We ran the learned potential PET-MAD, at its own relaxed structure and not DFT's on monoclinic Al3 Bi1 Te6 [C2] and found that its volume after relaxation with a machine learning potential is 33.96 Å³/atom, its formation energy ΔE_f with structures relaxed and evaluated by a machine-learned interatomic potential is -0.439 eV/atom and its MLIP energy above competing phases (MLIP-relaxed structures) is 67 meV atom⁻¹.